Computed values

tetragonal Bi2 Ge2 Mn1 Pt7 in I4/mmm, neutral interstitial N atom, supercell of 24 atoms by BEEF-vdW -> mean density of states in a window of roughly ±0.4 eV centred on EF 0.472 states/eV per atom, spin polarisation of the electronic states near the Fermi level 11.39 %, total spin moment ms of the cell 8.129 μ_B, largest local magnetic moment (spin contribution) 3.848 μ_B
orthorhombic Na2 O4 U1 in Cmmm by DFT (PBEsol) -> enthalpy of formation -2.58 eV atom⁻¹ [experiment: Na2 O4 U1 (α, Pbam): formation enthalpy = -1892.4 kJ/mol, or -2.8019 eV/atom (298.15 K, solution calorimetry)]